1. CuInS₂ (110)/CuGaSe₂ (110) junction: r²SCAN+rVV10 work of separation 1.24 J m-2, minimum distance across the interface d_min 2.26 Å, interface dipole barrier -0.0317 eV
2. tetragonal In₂Ti₅W in #139: r2SCAN largest sphere-integrated spin magnetic moment 1.08 μ_B
3. tetragonal Al₂FeMnNi₂Ti₂ in #115: MACE-MPA-0 (machine-learned potential) E_form -0.5 eV atom⁻¹
4. Ba2VO4 in I4/mmm: HSE06 (remark: without LO-TO splitting) ω_max(Γ) 587 1/cm
5. CuZn2Si in Pmm2, on the lattice of CuZn2Al: PBEsol (remark: doubtful) average vF 8.522 10⁵ m/s
6. orthorhombic GaNaOSe in #26: r2SCAN main component Vzz of the EFG tensor at Na 0.57 ×10²¹ V/m², Na-site field-gradient asymmetry parameter 0.76, magnitude of the Na quadrupole coupling constant 1.44 MHz, highest Na NQR frequency 0.788 MHz, main component Vzz of the EFG tensor at Ga -5.88 ×10²¹ V/m², Ga-site field-gradient asymmetry parameter 0.29
7. cubic Al₂NPtTi₃ in #227: r2SCAN CIELAB lightness L* 75, CIELAB a* (+ red, − green) 3, CIELAB b* 8, chroma (C*ab) 8
8. orthorhombic Bi₂CuKS₄ in #36: r2SCAN distance to the convex hull 1 meV/atom, cohesive energy per atom 3.29 eV atom⁻¹, ρ_calc 5.41 g/cm3, formation energy per atom including spin-orbit coupling -0.566 eV atom⁻¹
9. tetragonal Cu₂FeInTe₄ in #82: r²SCAN+rVV10 occupation n_5p per In atom 1.8, occupation n_5s per Te atom 1.8, band center ε_5s − E_VBM of occupied Te states -11.63 eV, occupation n_5p per Te atom 4.6, band center ε_5p − E_VBM of occupied Te states -3.19 eV
10. orthorhombic Al₆Rh₅Ru in #71: r2SCAN minimum Ru–Al interatomic distance 2.56 Å, minimum Rh–Al interatomic distance 2.57 Å
11. monoclinic CaO₆PtSr₂ in #14, T = 300 K: r2SCAN frequency below which phonons contribute 50% of κL in 100 nm grains 57 1/cm, frequency below which phonons contribute 90% of κL in 100 nm grains 147 1/cm
12. tetragonal Li₂Pd₂ScSn₂Y in #115: r2SCAN E_form -0.8 eV atom⁻¹
13. I-42d CuGaSe2(110) on I-42d ZnSiAs2(110): r²SCAN+rVV10 (remark: not checked against measurements) band offset VBM(CuGaSe₂) − VBM(ZnSiAs₂) 0.09 eV, band offset CBM(CuGaSe₂) − CBM(ZnSiAs₂) -0.67 eV
14. CsCl-type ruthenium monosilicide in #221, p-type carriers: r²SCAN + SOC (remark: The undoped crystal's own electrons and holes change the coefficient by 10 μV/K or more up to 10²⁰ per cm³ at 300 K, up to 10²¹ at 600 K and up to 10²¹ at 900 K, and the second set's often at heavier doping and lower temperature too. Those values, of which some even have their sign reversed, hang on the overlap, and on giving electrons and holes the same relaxation time. HSE06 gives these bands no gap) absolute Seebeck coefficient S(T = 600 K) at doping level N = 1e+18 cm⁻³ -11 μV/K, absolute Seebeck coefficient S(T = 600 K) at doping level N = 1e+19 cm⁻³ -11 μV/K, absolute Seebeck coefficient S(T = 600 K) at doping level N = 1e+20 cm⁻³ -10 μV/K, absolute Seebeck coefficient S(T = 600 K) at doping level N = 1e+21 cm⁻³ 2 μV/K
15. orthorhombic Ag₃CsSm₂Te₅ in #63: r²SCAN+rVV10 average phonon frequency of the Cs atoms 61 1/cm, average phonon frequency of the Ag atoms 75 1/cm, average phonon frequency of the Sm atoms 91 1/cm, average phonon frequency of the Te atoms 103 1/cm
16. tetragonal thorium nitride iodide in #129, v_Th center: r²SCAN+rVV10 with HSE06 band edges number of singly occupied orbitals in the +2 charge state 0.00, number of singly occupied orbitals in the +1 charge state 1, number of singly occupied orbitals in the -4 charge state 0.00